First-principles data

1. Ga₃IrHf₃ in Cmcm: r²SCAN ΔE_f -0.7 eV/atom